According to r²SCAN+rVV10, zirconium titanium telluride (ZrTi₄Te₈) (No. 166) has a unit cell volume (hexagonal axes) of 1054 Å³ and a number of atoms in the cell of 39. At the r²SCAN+rVV10 level, LaTeCl (No. 62) shows a unit cell volume (Z = 4) of 338.9 Å³. At the r²SCAN+rVV10 level, K₈HO₃ (No. 166) shows a unit cell volume (hexagonal axes) of 1293 Å³ and a number of formula units Z of 3. According to r2SCAN, the Ti-Cu-Ga compound Ti₂Cu₃Ga (No. 65) (remark: doubtful) has a unit cell volume (Z = 2) of 166.9 Å³. According to PET-OMAD-S (machine-learned potential), ordered Cd₃P₁.₅As₀.₅ (No. 166) has a unit cell volume (hexagonal axes) of 711.7 Å³ and a number of atoms in the cell of 30. At the r2SCAN level, AuAg2Zn (I4/mmm) shows a unit cell volume (8 atoms) of 132.3 Å³ and a volume per atom of 16.54 Å³. At the PBEsol level, YPd (Pm-3m) shows a unit cell volume of 41.45 Å³ and a number of atoms in the cell of 2. At the r²SCAN+D3(BJ) level, ZnIn2ZrN4 (I-4) shows a unit cell volume of 231.5 Å³ and a number of atoms in the cell of 16. According to OFR2, gold zirconium sulfide (Au₄ZrS₄) (No. 121) has a unit cell volume (Z = 2) of 400.0 Å³ and a volume per atom of 22.22 Å³. According to HSE06+D3(BJ), AlTe (C2/m) has a unit cell volume (Z = 4) of 235.8 Å³ and a volume per atom of 29.48 Å³. According to PBEsol, Cr₃Mn₅W₄Ge₂Si₂ (No. 42) has a unit cell volume (Z = 4) of 791.5 Å³. According to r2SCAN, YNiSb (F-43m) has a unit cell volume (12 atoms) of 253.7 Å³. At the r2SCAN level, zirconium tantalum aluminum boride (Zr₂TaAlB₈) (No. 191) shows a unit cell volume of 114.5 Å³ and a number of atoms in the cell of 12. According to PBE, Cd3Zn3S4Se2 (P3m1) has a unit cell volume of 290.5 Å³ and a number of atoms in the cell of 12. At the PET-OMat-S (machine-learned potential) level, NiCo2Pd (P4mm) shows a unit cell volume (4 atoms) of 48.14 Å³ and a volume per atom of 12.04 Å³. At the r²SCAN+rVV10 level, Sn₂Cs₂As₂Se (No. 12) shows a unit cell volume (Z = 2) of 510.7 Å³.